Computed values

| formula | symmetry | method | conventional cell volume [Å³] | number of atoms in the cell |
|---|---|---|---|---|
| Zn5Hg2SeTe6 | Imm2 | PBE | 852.0 | 28 |
| Y3Pd2Ga3Ge | P-62m | PBEsol | 175.5 | 9 |